| compound | symmetry | theory | remark | result |
|---|---|---|---|---|
| CrFe2Mn5 | I4/mmm, No. 139 | r²SCAN | - | E_form 0.04 eV/atom |
| Sb3Te4 | R-3m, No. 166 | rev-vdW-DF2 | doubtful | average DOS within approximately ±0.2 eV of the Fermi level 0.507 states/eV per atom |
| AgBiMo4O14 | I4 | r²SCAN | - | V_zz at the Ag nucleus 7.27 ×10²¹ V/m²; silver electric field gradient (EFG) asymmetry parameter 0.00; V_zz at the Bi nucleus 5.33 ×10²¹ V/m²; bismuth electric field gradient (EFG) asymmetry parameter 0.00; magnitude of C_Q(Bi) 54.4 MHz; highest ν_NQR(Bi) 9.06 MHz |
| PtS3Te4Y8 | R-3m, No. 166 | r2SCAN+rVV10 | - | ε_2^inter(3 eV) 4.9; ε_2^inter(5 eV) 8.3 |